First-principles data

Calculations on the CsRu$_{2}$As$_{2}$(101) surface (I4/mmm) (3.9 Å thick film) with PBEsol+DMFT yield an electronic heat capacity coefficient γ of 29.950 mJ/(mol K²). With PBEsol+DMFT, we obtain for Fe2Ir3 (R-3m) an electronic heat capacity coefficient γ of 58.55 mJ/(mol K²).